Simulation summary

[r2SCAN] Ti3V2N5 (space group P2/c): maximum local magnetic moment = 1.27 μ_B, magnetization = 0.00 T, absolute spin polarisation at the Fermi level = 0.00 %, ferromagnetic stabilization energy relative to the lowest competing magnetic order = -169 meV per magnetic atom
[r2SCAN] Fe3Ga5O12 (space group P21): maximum local magnetic moment = 3.76 μ_B, magnetization = 0.00 T, ferromagnetic stabilization energy relative to the lowest competing magnetic order = -166 meV per magnetic atom
[r2SCAN] FeSb2 (space group I4/mcm): maximum local magnetic moment = 2.84 μ_B, magnetization = 0.50 T, absolute spin polarisation at the Fermi level = 26 %, ferromagnetic stabilization energy relative to the lowest competing magnetic order = 81 meV per magnetic atom
[r2SCAN] Pa2Co6B (space group Fm-3m) (remark: the magnetic order is undecided): maximum local magnetic moment = 0.23 μ_B, magnetization = 0.07 T, absolute spin polarisation at the Fermi level = 90 %